Calculated properties

| compound | space group | system | functional | remark | result |
|---|---|---|---|---|---|
| lanthanum monosilicate (La2SiO5) | I4_1/amd | - | HISS+SOC | - | computed E_g^dir 4.440 eV |
| C12H10Br3N3O2 | P-1 | - | r²SCAN+rVV10 | - | energy above hull (E_hull) 262 meV atom⁻¹; cohesion energy 4.86 eV per atom; ρ 2.28 g/cc |
| TiMoReS6 | Cm | - | HISS | - | mean density of states in a window of roughly ±0.2 eV centred on E_F 0.100 states/eV per atom |
| lithium silicofluoride (Li2SiF6) | P321 | - | GW (G₀W₀@r²SCAN) | - | computed E_gap 14.35 eV |
| Cr2S3 | P-1 | - | r²SCAN | - | net magnetization 0.00 μB/atom |
| Sc6Ge2AsSe3 | C2/m | - | r²SCAN | - | E_form -1.55 eV per atom |
| BaCa2MgSi2O8 | P-3m1 | n-type carriers | HSE06 with spin–orbit coupling | - | maximum power factor per unit relaxation time (PF/τ) for Seebeck magnitudes ≥ 100 μV/K at 600 K 8.3 ×10¹⁰ W/(m K² s) |
| NaPb | P4/mmm | - | r²SCAN | - | ρ 6.86 g/cc; signed distance to the hull of all other phases (positive above) 51 meV atom⁻¹; cohesion energy 2.17 eV per atom; density of states at the Fermi energy 0.43 per eV per atom |
| C22H22CuN8O4 | P-1 | - | HSE06 | - | computed E_gap 3.60 eV |
| wurtz-stannite Ag2CdGeS4 | - | nitrogen-for-sulfur substitution, site 2a: 0 0.38 0.87 | HSE06 | - | (0/−1) CTL above the VBM 0.67 eV; (0/−1) CTL below the CBM 1.09 eV |
| ErAgPb | P-62m | n-type carriers | r²SCAN with spin–orbit coupling | The undoped crystal's own electrons and holes change the coefficient by 10 μV/K or more up to 10²⁰ per cm³ at 300 K, up to 10²¹ at 600 K and up to 10²¹ at 900 K, and the second set's often at heavier doping and lower temperature too. Those values hang on the overlap, and on giving electrons and holes the same relaxation time. r2SCAN can close a real gap. In the DFT code and without spin-orbit coupling, HSE06 gives these bands no gap | peak thermoelectric power factor per relaxation time at 300 K 0.89 ×10¹⁰ W/(m K² s); peak thermoelectric power factor per relaxation time at 600 K 2.3 ×10¹⁰ W/(m K² s); peak thermoelectric power factor per relaxation time at 900 K 3.9 ×10¹⁰ W/(m K² s) |
| SrV10O15 | Cmce | - | r²SCAN+U | - | upper limit of the phonon spectrum 672 cm^-1; highest LO phonon frequency at Γ 672 cm^-1; average phonon frequency ⟨ω⟩ 374 cm^-1; T_D derived from the average phonon frequency 718 K; largest frequency gap in the phonon band structure 0 cm^-1; energy of zero-point lattice vibrations 69.6 meV atom⁻¹ |
| Zr2GeN | P63/mmc | - | r²SCAN | metallic, and in good metals electrons carry most of the heat | κ_el at 300 K from the Wiedemann–Franz relation 30 W/(m·K); B/G 2.06; longitudinal sound velocity 6.24 km/s; v_t 3.39 km/s; mean sound speed 3.78 km/s; θ_Debye 448 K; minimum phonon thermal conductivity 1.1 W/(m·K) |
| GaAs(100) on AlGaAs2(001) [zincblende (100)], lattice match 4 | - | - | r²SCAN+rVV10 | - | d_min across the interface 2.45 angstrom; interface dipole Δ -0.07 eV |
| CaLaPd2Pt6B2 | P6/mmm | - | r²SCAN | - | ε″ (interband, 0.5 eV) 53; ε″ (interband, 0.75 eV) 51; ε″ (interband, 1 eV) 37; ε″ (interband, 1.25 eV) 39; ε″ (interband, 1.5 eV) 32; ε″ (interband, 2 eV) 22 |
| AsTeS2 | P1 | - | r²SCAN with spin–orbit coupling | The undoped crystal's own electrons and holes change the coefficient by 10 μV/K or more up to 10¹⁸ per cm³ at 900 K, and the second set's often at heavier doping and lower temperature too. Those values hang on the gap, and on giving electrons and holes the same relaxation time. r2SCAN usually makes a gap too narrow. HSE06 gives these bands a gap of 1.45 eV | undoped Seebeck coefficient at 600 K -307 μV/K; undoped Seebeck coefficient at 900 K -260 μV/K |
| NiFeSe4 | P2/m | double counting: fixed, bands: r2scan, kelvin: 600 | r²SCAN+DMFT at 600 K with a fixed double counting | - | share of the density of states projected onto magnetic ions at the poorer gap edge in dynamical mean-field theory (0 if there is no gap or a wide band sets it) 0.00 % |
| In2BNP2 | Cm | -2.25% uniaxial strain along [001], other dimensions held | HSE06 | - | softest optical mode frequency at q = 0 (negative if unstable) 81.21 cm^-1 |
| TiNbCu | P4/nmm | - | r²SCAN | - | reflectivity at 450 nm 57 %; reflectivity at 550 nm 57 %; reflectivity at 633 nm 62 %; reflectivity at 650 nm 62 % |
| Pmmn Cu3Al(001) on P4/mmm K2PdCl4(111) | - | - | r²SCAN+rVV10 | - | minimum atom–atom distance between film and substrate 2.25 angstrom; interface dipole Δ -0.11 eV |
| Sr2NiSn8 | P4/mmm | - | r²SCAN | - | distance between the nearest nickel and tin atoms 2.80 angstrom; nearest-neighbour Sn–Sn distance 2.94 angstrom; distance between the nearest strontium and tin atoms 3.36 angstrom |
| AgCuZnGeTe4 | I-4 | - | r²SCAN with spin–orbit coupling | The undoped crystal's own electrons and holes change the coefficient by 10 μV/K or more up to 10²⁰ per cm³ at 300 K, up to 10²⁰ at 600 K and up to 10²⁰ at 900 K, and the second set's often at heavier doping and lower temperature too. Those values, of which some even have their sign reversed, hang on the overlap, and on giving electrons and holes the same relaxation time. r2SCAN can close a real gap. HSE06 gives these bands a gap of 0.19 eV | undoped Seebeck coefficient at 300 K in the density-of-states scattering model -26 μV/K; undoped Seebeck coefficient at 600 K in the density-of-states scattering model -32 μV/K; undoped Seebeck coefficient at 900 K in the density-of-states scattering model -25 μV/K |
| perovskite potassium trifluorocobaltate(II) | Pm-3m | - | PBE0 | - | computed minimum direct band gap 5.94 eV |
| Hg6S2TeSe3 | P1 | - | r²SCAN | - | ρ 7.721 g/cc; avg. NN distance r_NN 2.619 angstrom; unit-cell parameter a 7.130 angstrom; unit-cell edge length b 7.534 angstrom; c-axis lattice parameter 7.540 angstrom; mean Se–neighbor distance (4 nearest neighbors) 2.686 angstrom |